DFT-r2SCAN predicts that x-Ca₂SiO₄ in P2₁/c has a calculated VBM–CBM gap of 5.05 eV. DFT-r2SCAN gives orthorhombic Ta-Mo compound TaMo₃ in Immm a first-neighbor distance r(Mo–Mo) of 2.73 angstrom and a shortest Ta–Mo distance of 2.76 angstrom. r2SCAN+rVV10 predicts that orthorhombic barium aluminum plutonium sulfide (Ba₂AlPuS₅) in Cmc2₁ has an effective mass of holes in the a direction of 2.6 m_e and a c-axis hole mass mh,c of 15 m_e. DFT-r2SCAN predicts that orthorhombic calcium iridium nitride (Ca₃IrN₃) in Cmcm has a Ca-3d N(EF) per eV per Ca atom of 0.31, an Ir-5d N(EF) per eV per Ir atom of 0.73 and a N-2p N(EF) per eV per N atom of 0.32. DFT-r2SCAN predicts that orthorhombic Cr-Pd-Au compound Cr₂Pd₆Au in Fmmm has a magnitude of the Cr spin magnetic moment with spin-orbit coupling of 3.28 μB. r2SCAN+rVV10 predicts that rhombohedral cesium rubidium potassium iodide (CsRb₄K₃I₈) in R-3m has a one-dimensional rms displacement of Cs atoms at 298 K of 0.184 angstrom, a one-dimensional rms displacement of Rb atoms at 298 K of 0.192 angstrom, a one-dimensional rms displacement of K atoms at 298 K of 0.197 angstrom and a one-dimensional rms displacement of I atoms at 298 K of 0.192 angstrom. DFT-r2SCAN predicts that rhombohedral Sr-Au-Zn compound Sr₄Au₂Zn in R-3m has a Drude plasma frequency of 3.18 eV, a root-mean-square Fermi velocity of 3.73 ×10⁵ m/s, a ρλ of 20.1 ×10⁻¹⁶ Ω m², a minimum unscreened plasma frequency of 3.15 eV, a maximum Drude plasma frequency of 3.25 eV and a resistivity × MFP along the best axis of 19.1 ×10⁻¹⁶ Ω m². r2SCAN+U+rVV10 predicts that monoclinic francium cobalt oxide (Fr₄CoO₄) in C2/m has a hole effective mass along the b axis of 9.2 m_e. DFT-r2SCAN predicts that orthorhombic nickel chromium titanium sulfide (NiCrTiS₄) in Imma (for T = 300 K) (remark: metallic, and in good metals electrons carry most of the heat; the lattice part leaves out scattering by electrons, so may be too high) has a lattice heat conductivity of 6.6 W/(m·K), an isotopically pure lattice thermal conductivity of 6.6 W/(m·K), a lattice contribution to the thermal conductivity with 100 nm grains of 3.7 W/(m·K), a lattice contribution to the thermal diffusivity of 3.1 mm²/s, a heat capacity at constant volume (Cv) of 2.15 MJ/(m³ K) and a specific-heat-weighted anharmonic phonon linewidth in percent of frequency of 2.2. SevenNet-l3i5+D3(BJ) (machine-learned potential) predicts that AlGaTe2 in Cm has a volume per atom of 30.6 Å^3/atom. DFT-r2SCAN gives monoclinic rubidium cerium fluoride (Rb₃CeF₇) in Cm a principal EFG component Vzz at the Ce site of 1.49 ×10²¹ V/m² and a ηQ(Ce) of 0.55. DFT-r2SCAN predicts that tetragonal Ba-In-Al-Sn compound Ba₂In₃Al₄Sn in P-4m2 has a shortest In–Al distance of 2.74 angstrom, a shortest Al–Sn distance of 2.85 angstrom and a shortest Ba–In distance of 3.69 angstrom. DFT-r2SCAN predicts that cubic potassium rhenium hydride (K₃ReH₆) in Fm-3m has an energy above hull (E_hull) of 160 meV/atom, a cohesive energy per atom of 2.55 eV/atom, a volumetric mass density of 3.30 g cm⁻³ and a heat of formation with spin-orbit effects included of -0.131 eV/atom. DFT-r2SCAN gives monoclinic HgS₂O₇ in P2₁/c a stiffness coefficient c44 of 9.8 GPa, a stiffness coefficient c55 of 8.9 GPa, a stiffness coefficient c66 of 10.0 GPa, a stiffness coefficient c15 of 3.8 GPa, a stiffness coefficient c25 of 4.6 GPa and a stiffness coefficient c35 of 0.3 GPa. r2SCAN+rVV10 gives the face-centered cubic Ag(100)/orthorhombic ZnSb(010) interface a minimum interfacial distance of 2.54 angstrom and an interfacial dipole of -0.204 eV. DFT-r2SCAN gives poitevinite (CuSO₄·H₂O) a B/G of 1.81, a speed of longitudinal sound waves of 4.94 km s⁻¹, a transverse sound velocity of 2.78 km s⁻¹, an average sound speed v_avg of 3.10 km s⁻¹, a θD of 430 K and a minimum lattice thermal conductivity of 1.3 W/(m·K). HSE06 with spin–orbit coupling predicts that electrons in Zn3V2O8 in Cmce has a Seebeck coefficient S at T = 300 K and doping concentration 1e+18 cm⁻³ of -734 μV K⁻¹, a Seebeck coefficient S at T = 300 K and doping concentration 1e+19 cm⁻³ of -535 μV K⁻¹, a Seebeck coefficient S at T = 300 K and doping concentration 1e+20 cm⁻³ of -337 μV K⁻¹ and a Seebeck coefficient S at T = 300 K and doping concentration 1e+21 cm⁻³ of -139 μV K⁻¹. DFT-HSE06 gives an oxygen-site vacancy in LiNbO3-type LiTaO₃ (remark: further charges may be stable) a photoluminescence linewidth at 300 K for recombination of a valence-band hole with the defect in charge state +1 of 0.70 eV. DFT-r2SCAN predicts that La3Cu9Zn2 in Immm has an interband part of Im ε(ω) at a photon energy of 0.5 eV of 114, an interband part of Im ε(ω) at a photon energy of 0.75 eV of 59, an interband part of Im ε(ω) at a photon energy of 1 eV of 37, an interband part of Im ε(ω) at a photon energy of 1.25 eV of 30, an interband part of Im ε(ω) at a photon energy of 1.5 eV of 24 and an interband part of Im ε(ω) at a photon energy of 2 eV of 17. DFT-r2SCAN predicts that ErSi2 in P6/mmm (remark: elastically unstable) has a volumetric mass density of 6.69 g cm⁻³. Experimentally, ErSi2 (P6/mmm) has a density of 7.31 g/cm³ (X-ray density). r2SCAN and r2SCAN+rVV10 predicts that cubic cadmium zinc telluride (CdZn₃Te₄) in P-43m has a high-frequency dielectric constant of 7.78, an ionic dielectric constant ε_ion of 2.69, a n of 2.79, an optical birefringence of 0.000, a R (below Eg) of 0.223 and a high-frequency polarizability α∞ of 39.3 Å³ per formula unit. DFT-r2SCAN gives the (41-50) surface plane of rhombohedral Y-Pt-Ag compound Y₆Pt₇Ag in R-3 an electron work function of 3.38 eV. r2SCAN with spin–orbit coupling gives orthorhombic Fe-Ni compound Fe₂Ni in Immm a m_orb(Ni) for M ∥ a of 0.050 μB and a m_orb(Ni) for M ∥ b of 0.059 μB. HSE12 gives alpha-As₂Se₃ ((010) plane strained biaxially by +2.25%, remaining dimensions unchanged) a calculated minimum direct band gap of 2.544 eV. Experimentally, unstrained As2Se3 (phase not stated) has a smallest direct gap of 2.2 eV (single crystal, optical absorption and photoconduction).